Computed values

At the r2SCAN level, Pt3Y2Ge (R-3m, #166) shows a conventional cell volume (hexagonal axes, Z = 3) of 332.3 Å³.
At the PBEsol level, SnFrTe3 (P-1, #2) (remark: doubtful: it relaxed to a cell whose proportions differ from the given one's by over 8%) shows a conventional cell volume (10 atoms) of 418.4 Å³.
At the r2SCAN level, In2LuLa5N2 (I4/mmm, #139) shows a unit cell volume (20 atoms) of 520.5 Å³.
At the vdW-DF3-opt1 level, Ag3AsO4 (P-43n, #218) shows a cell volume V (Z = 2) of 229.6 Å³.
At the r2SCAN+rVV10 level, CrTe3 (R-3, #148) shows a unit cell volume (hexagonal axes, 24 atoms) of 649.4 Å³ and a volume per atom of 27.06 Å³.
According to r2SCAN+rVV10, Cd2TeS (P-4m2, #115) has a cell volume V of 118.2 Å³ and a number of formula units Z of 1.
At the r2SCAN+SOC level, Al2Ir (Immm, #71) shows a volume of the unit cell of 84.04 Å³ and a number of atoms in the cell of 6.
According to PBE, Ni4HfY (F-43m, #216) has a unit cell volume of 351.2 Å³, a number of atoms in the cell of 24 and a volume per atom of 14.63 Å³.